First-principles data

Cd6SSe2Te3 [#12] / PET-MAD-S 1.6 (machine-learned potential) / unit-cell volume: 600.2 Å³ / number of formula units Z: 2
zinc-blende CdS [F-43m] / rSCAN / volume of the unit cell: 201.6 Å³ / number of atoms in the cell: 8
Al2CO [R-3m] / MACE-MPA-0 (machine-learned potential) / unit-cell volume (hexagonal axes, Z = 6): 247.8 Å³
γ-In2S3 [P-3m1] / r2SCAN+rVV10 / volume of the conventional unit cell (5 atoms): 113.3 Å³
Cr2In [#139] / LDA / volume of the conventional unit cell (Z = 2): 83.03 Å³ / volume per atom: 13.84 Å³
Lu17Al6TaO36 [#1] / r2SCAN / unit cell volume (60 atoms): 737.4 Å³
Ra2Ba4Er3Pa3O18 [C2/m] / r2SCAN+rVV10 / cell volume (60 atoms): 993.6 Å³
CaGe2 [#164] / r2SCAN / cell volume: 69.00 Å³ / number of atoms in the cell: 3 / volume per atom: 23.00 Å³
Hf2TiMnAl3 [#183] / SCAN+rVV10 (remark: doubtful) / unit-cell volume: 118.3 Å³ / number of atoms in the cell: 7
TeSe3O8 [#5] / MS-B86bl / cell volume V (24 atoms): 386.8 Å³ / volume per atom: 16.12 Å³
LaCuOSe [P4/nmm] / PBEsol / volume of the unit cell (8 atoms): 139.4 Å³
In4PAsSb2 [#160] / PET-OMat-S (machine-learned potential) / unit-cell volume (hexagonal axes, 24 atoms): 773.0 Å³
Sc2Ir5GeB2 [#127] / PBE / unit cell volume (Z = 2): 272.6 Å³
W4S3Se4Te [#8] / rev-vdW-DF2 / unit cell volume: 487.6 Å³ / number of atoms in the cell: 24 / volume per atom: 20.32 Å³
CdMnSn [#129] / PBEsol (remark: not the ground state) / unit-cell volume (6 atoms): 117.3 Å³ / volume per atom: 19.54 Å³
BaCd2CTe [#156] / PET-MAD-S 1.6 (machine-learned potential) / unit cell volume (Z = 1): 129.8 Å³
PbSi4C5 [#160] / PET-OMat-S (machine-learned potential) / unit cell volume (hexagonal axes): 357.7 Å³ / number of atoms in the cell: 30
HgSe [#205] / PBE / cell volume (Z = 8): 444.2 Å³
RbZnP [P-6m2] / PBEsol / unit cell volume (3 atoms): 76.34 Å³
SrSe7O15 [#6] / r2SCAN+rVV10 / cell volume V (23 atoms): 334.4 Å³ / volume per atom: 14.54 Å³
Ti2MoPb [P4/mmm] / LDA / cell volume: 67.72 Å³ / number of atoms in the cell: 4 / volume per atom: 16.93 Å³
SbI [#194] / r2SCAN / unit cell volume (Z = 2): 125.5 Å³ / volume per atom: 31.39 Å³
Zr3B4N [#187] / r2SCAN / conventional cell volume: 171.7 Å³ / number of formula units Z: 2
PtNi7B4 [#35] / r2SCAN / conventional cell volume (24 atoms): 216.9 Å³ / volume per atom: 9.038 Å³